Calculated properties

Compound	Space group	Theory	Remark	Computed band gap [eV]
Cs4LaAc3Se8	R-3m	r2SCAN+rVV10	-	2.62
double perovskite Eu2HoTaO6	-	hybrid DFT (HSE06)	4f levels left out	2.09